## BiTeSe in C2/m
r2SCAN+rVV10 results
conventional cell volume: 372.6 Å³
number of formula units Z: 4

## LiCd2GaSe3S in Cc
GGA-PBEsol results
cell volume (Z = 4): 790.1 Å³

## Ca-Co-Ga compound CaCo2Ga9 in #191
r²SCAN results
volume of the unit cell (12 atoms): 200.5 Å³

## CdZn3(SeH)Se3Cl in #11
HSE06+D3 results
conventional cell volume: 449.2 Å³
number of formula units Z: 2

## strontium platinum silicide SrPtSi in #198
GGA-PBE results
cell volume: 280.4 Å³
number of atoms in the cell: 12

## Lu2H3As3O9 in #62
r²SCAN results
unit cell volume (68 atoms): 796.3 Å³

## CsSiN in #129
r2SCAN+SOC results
unit cell volume (6 atoms): 199.6 Å³

## Hf-Zr compound HfZr4 in #71
r2SCAN+SOC results
conventional cell volume (10 atoms): 229.0 Å³